Computed values

We ran r²SCAN+rVV10 on Al2Sr5As6 (space group Pbam, No. 55) (for T = 600 K) and found that its κ_lat (a axis) is 1.3 W/m-K, its κ_L along b is 1.1 W/m-K and its c-axis phonon thermal conductivity k_ph is 1.8 W/m-K. When Mg2Co3O8 (space group P63mc) (at 300 K) is calculated with r²SCAN+U, the phononic part of the thermal conductivity is 24 W/m-K, the κ_lat without phonon-isotope scattering is 24 W/m-K, the polycrystalline lattice thermal conductivity (100 nm grain size) is 12 W/m-K, the lattice thermal diffusivity is 8.2 mm²/s, the ρc_v is 2.89 MJ/(m³ K) and the mode-heat-capacity-weighted average anharmonic linewidth as a percentage of frequency is 0.66. We ran DFT (r2SCAN) on MoZnN2 (space group P6_3/mmc, No. 194) (for T = 300 K) and found that its phononic part of the thermal conductivity is 15 W/m-K, its κ_lat without phonon-isotope scattering is 16 W/m-K, its polycrystalline lattice thermal conductivity (100 nm grain size) is 12 W/m-K, its lattice thermal diffusivity is 4.6 mm²/s, its ρc_v is 3.17 MJ/(m³ K) and its mode-heat-capacity-weighted average anharmonic linewidth as a percentage of frequency is 1.3. We ran DFT (r2SCAN) on PtS (space group P4_2/m, No. 84) (for T = 300 K) and found that its κ_lat (a axis) is 33 W/m-K, its κ_L along b is 33 W/m-K and its c-axis phonon thermal conductivity k_ph is 31 W/m-K. We ran r²SCAN+rVV10 on ordered Mg0.25Cd0.75Se (space group P-43m, No. 215) (for T = 300 K) and found that its phononic part of the thermal conductivity is 4.7 W/m-K, its κ_lat without phonon-isotope scattering is 4.8 W/m-K, its polycrystalline lattice thermal conductivity (100 nm grain size) is 2.4 W/m-K, its lattice thermal diffusivity is 3.3 mm²/s, its ρc_v is 1.42 MJ/(m³ K) and its mode-heat-capacity-weighted average anharmonic linewidth as a percentage of frequency is 1.9. When NaTmS2O8 (space group P2_1/m, No. 11) (for T = 300 K) is calculated with DFT (r2SCAN), the phononic part of the thermal conductivity is 1.7 W/m-K, the κ_lat without phonon-isotope scattering is 1.7 W/m-K, the polycrystalline lattice thermal conductivity (100 nm grain size) is 1.4 W/m-K, the lattice thermal diffusivity is 0.77 mm²/s, the ρc_v is 2.20 MJ/(m³ K) and the mode-heat-capacity-weighted average anharmonic linewidth as a percentage of frequency is 4.2. We ran DFT (r2SCAN) on orthorhombic TiTb2O5 (for T = 600 K) and found that its phononic part of the thermal conductivity is 3.9 W/m-K, its κ_lat without phonon-isotope scattering is 3.9 W/m-K, its polycrystalline lattice thermal conductivity (100 nm grain size) is 2.8 W/m-K, its lattice thermal diffusivity is 1.4 mm²/s, its ρc_v is 2.84 MJ/(m³ K) and its mode-heat-capacity-weighted average anharmonic linewidth as a percentage of frequency is 4.6. When Pd2NiAgO6 (space group C2/m, No. 12) (for T = 300 K) is calculated with r²SCAN+U, the phononic part of the thermal conductivity is 6.5 W/m-K, the κ_lat without phonon-isotope scattering is 6.6 W/m-K, the polycrystalline lattice thermal conductivity (100 nm grain size) is 5.4 W/m-K, the lattice thermal diffusivity is 2.7 mm²/s, the ρc_v is 2.39 MJ/(m³ K) and the mode-heat-capacity-weighted average anharmonic linewidth as a percentage of frequency is 1.8. When In3AsSe3 (space group Pmn2_1, No. 31) (for T = 600 K) is calculated with r²SCAN+rVV10, the phononic part of the thermal conductivity is 1.0 W/m-K, the κ_lat without phonon-isotope scattering is 1.0 W/m-K, the polycrystalline lattice thermal conductivity (100 nm grain size) is 0.86 W/m-K, the lattice thermal diffusivity is 0.72 mm²/s, the ρc_v is 1.40 MJ/(m³ K) and the mode-heat-capacity-weighted average anharmonic linewidth as a percentage of frequency is 4.7. When CuLaTeS (space group P2_1/c, No. 14) (for T = 600 K) is calculated with DFT (r2SCAN), the κ_lat (a axis) is 0.78 W/m-K, the κ_L along b is 1.2 W/m-K and the c-axis phonon thermal conductivity k_ph is 0.83 W/m-K. We ran r²SCAN+rVV10 on CrV2S6 (space group P2/c) (at 600 K) and found that its phononic part of the thermal conductivity is 2.7 W/m-K, its κ_lat without phonon-isotope scattering is 2.7 W/m-K, its polycrystalline lattice thermal conductivity (100 nm grain size) is 2.0 W/m-K, its lattice thermal diffusivity is 1.2 mm²/s, its ρc_v is 2.20 MJ/(m³ K) and its mode-heat-capacity-weighted average anharmonic linewidth as a percentage of frequency is 6.5. We ran r²SCAN+rVV10 on Pt2Te3 (space group R-3m, No. 166) (for T = 600 K) (remark: metallic, and in good metals electrons carry most of the heat; by r2SCAN, their part is 27 W/(m K) at 300 K; the lattice part leaves out scattering by electrons, so may be too high) and found that its phononic part of the thermal conductivity is 4.8 W/m-K, its κ_lat without phonon-isotope scattering is 4.8 W/m-K, its polycrystalline lattice thermal conductivity (100 nm grain size) is 3.7 W/m-K, its lattice thermal diffusivity is 2.8 mm²/s, its ρc_v is 1.71 MJ/(m³ K) and its mode-heat-capacity-weighted average anharmonic linewidth as a percentage of frequency is 1.2.